Calculated properties

When SrCd3O4 (Cmmm) is calculated with derived from G0W0 from r2SCAN, the calculated absolute deviation of the G₀W₀ quasiparticle gap from 2.3 eV is 0.92 eV.